Sc3Ti2AlGe2 in Cmcm was studied in PBE, where its cell volume V equals 604.2 Å³ and its number of formula units Z equals 4.

intermetallic CoAg2Cu3 in P3m1 was studied in r2SCAN, where its cell volume V (Z = 1) equals 81.41 Å³ and its volume per atom equals 13.57 Å³.

Sc6RuAl in I4/mmm was studied in r2SCAN, where its cell volume V equals 345.0 Å³, its number of formula units Z equals 2 and its volume per atom equals 21.56 Å³.

TbInSiO5 in Pbca was studied in r2SCAN, where its cell volume V (64 atoms) equals 781.4 Å³.

KLuO2 (potassium lutetium oxide) in R-3m was studied in SCAN+rVV10, where its cell volume V (hexagonal axes) equals 179.7 Å³ and its number of atoms in the cell equals 12.

Within Stillinger-Weber (force field), Cd2Zn3S5 (cadmium zinc sulfide) in R3m is found to have a cell volume V (hexagonal axes, 30 atoms) of 650.1 Å³ and a volume per atom of 21.67 Å³.

Within r2SCAN, MnCu3Fe2Ge6 (manganese copper iron germanide) in C2/m is found to have a cell volume V of 362.1 Å³, a number of formula units Z of 2 and a volume per atom of 15.09 Å³.

Within r2SCAN, Sc2CoCuSn2 in P3m1 is found to have a cell volume V of 113.2 Å³ and a number of atoms in the cell of 6.

BiTeSeCl4 in P-1 was studied in HSE06+D3, where its cell volume V equals 460.2 Å³ and its number of formula units Z equals 2.

intermetallic Au2AgZn4 in R-3m was studied in r2SCAN, where its cell volume V (hexagonal axes) equals 347.9 Å³ and its number of formula units Z equals 3.

Within r2SCAN, intermetallic AlCu in Pm-3m is found to have a cell volume V of 25.84 Å³, a number of formula units Z of 1 and a volume per atom of 12.92 Å³.

Ba3Al2TiO8 (barium aluminum titanium oxide) in Cm was studied in PBEsol, where its cell volume V (Z = 2) equals 404.1 Å³.

Sb4Te4SeS3 in P1 was studied in HSE06 (remark: doubtful: this method may have relaxed the cell to another structure than the given one), where its cell volume V equals 384.4 Å³ and its number of formula units Z equals 1.

Within r2SCAN, Cd2In3Sn3O12 (cadmium indium tin oxide) in R3 is found to have a cell volume V (hexagonal axes, 60 atoms) of 777.6 Å³.

ZrTiN2 (zirconium titanium nitride) in R3m was studied in LDA, where its cell volume V (hexagonal axes) equals 157.3 Å³ and its number of atoms in the cell equals 12.

Within r2SCAN, MgZrRuPt in F-43m is found to have a cell volume V (Z = 4) of 263.4 Å³ and a volume per atom of 16.46 Å³.

Within PBE, Ta5C3S4 in P3m1 is found to have a cell volume V of 201.4 Å³ and a number of formula units Z of 1.

Within PBEsol+D3(BJ), KRbCa2As2 in P4mm is found to have a cell volume V of 187.7 Å³ and a number of formula units Z of 1.

Within HISS, BaSrCu2Si2 (barium strontium copper silicide) in P-3m1 is found to have a cell volume V (6 atoms) of 145.5 Å³ and a volume per atom of 24.25 Å³.

Within MS-PBEl, Cs3As2Cl9 in P-3m1 is found to have a cell volume V (14 atoms) of 483.1 Å³ and a volume per atom of 34.51 Å³.

Within r2SCAN+rVV10, K2B3C2N in C2 is found to have a cell volume V (Z = 2) of 345.0 Å³.

intermetallic MgPdAu6 in Fmmm was studied in PBEsol, where its cell volume V equals 530.0 Å³ and its number of formula units Z equals 4.

HfZrSe2Te2 in P-3m1 was studied in HSE06+D3(BJ), where its cell volume V equals 154.0 Å³ and its number of formula units Z equals 1.

Within MACE-MPA-0 (machine-learned potential), AuTaS3 (gold tantalum sulfide) in Cmcm is found to have a cell volume V of 379.2 Å³, a number of formula units Z of 4 and a volume per atom of 18.96 Å³.

Within PBEsol, Ag3Pd4O12 (silver palladium oxide) in Immm is found to have a cell volume V of 451.1 Å³ and a number of formula units Z of 2.

TeS2 in P43212 was studied in PET-MAD-S 1.6 (machine-learned potential), where its cell volume V equals 324.6 Å³ and its number of atoms in the cell equals 12.

wurtzite HgSe in P63mc was studied in PBE+D3 (remark: doubtful), where its cell volume V (Z = 2) equals 117.7 Å³ and its volume per atom equals 29.43 Å³.

Within HISS, LiCaYF6 in P3 is found to have a cell volume V (9 atoms) of 102.9 Å³ and a volume per atom of 11.43 Å³.

Within r2SCAN, Y2In3N5 in Cmc21 is found to have a cell volume V (Z = 4) of 660.0 Å³ and a volume per atom of 16.50 Å³.

Within vdW-DF-cx, AuAlNBr in R3m is found to have a cell volume V (hexagonal axes) of 240.4 Å³, a number of atoms in the cell of 12 and a volume per atom of 20.03 Å³.

AlB2-type VB2 in P6/mmm was studied in r2SCAN, where its cell volume V equals 23.26 Å³ and its number of formula units Z equals 1.

Mg3S2Se in P-6m2 was studied in PBEsol, where its cell volume V (6 atoms) equals 111.5 Å³ and its volume per atom equals 18.58 Å³.